DFT results

We ran r2SCAN + spin-orbit coupling on BaCu₂O₄ [I4₁/a] (remark: The undoped crystal's own electrons and holes change the coefficient by 10 μV/K or more up to 10¹⁸ per cm³ at 600 K and up to 10²⁰ at 900 K, and the second set's often at heavier doping and lower temperature too. Those values hang on the gap, and on giving electrons and holes the same relaxation time. r2SCAN usually makes a gap too narrow. HSE06 gives these bands a gap of 2.22 eV; The holes are so heavy that they may hop rather than move in bands, which the calculation assumes) and found that its undoped Seebeck coefficient α at 600 K (scattering rate ∝ DOS) is -299 μV K⁻¹ and its undoped Seebeck coefficient α at 900 K (scattering rate ∝ DOS) is -322 μV K⁻¹.
When MgCd₂ZnO₄ [Imma] is calculated with r2SCAN + spin-orbit coupling (remark: The undoped crystal's own electrons and holes change the coefficient by 10 μV/K or more up to 10¹⁸ per cm³ at 900 K, and the second set's often at heavier doping and lower temperature too. Those values hang on the gap, and on giving electrons and holes the same relaxation time. r2SCAN usually makes a gap too narrow. HSE06 gives these bands a gap of 1.92 eV), the undoped Seebeck coefficient α at 600 K (scattering rate ∝ DOS) is -791 μV K⁻¹ and the undoped Seebeck coefficient α at 900 K (scattering rate ∝ DOS) is -512 μV K⁻¹.
We ran r2SCAN + spin-orbit coupling on MgHgZn₂Se₄ [I4̄2m] and found that its undoped Seebeck coefficient α at 900 K (scattering rate ∝ DOS) is -768 μV K⁻¹.
We ran r2SCAN + spin-orbit coupling on MgCdTe₂ [P3m1] (remark: The undoped crystal's own electrons and holes change the coefficient by 10 μV/K or more up to 10¹⁸ per cm³ at 900 K, and the second set's often at heavier doping and lower temperature too. Those values hang on the gap, and on giving electrons and holes the same relaxation time. r2SCAN usually makes a gap too narrow. HSE06 gives these bands a gap of 1.52 eV) and found that its undoped Seebeck coefficient α at 600 K (scattering rate ∝ DOS) is -791 μV K⁻¹ and its undoped Seebeck coefficient α at 900 K (scattering rate ∝ DOS) is -550 μV K⁻¹.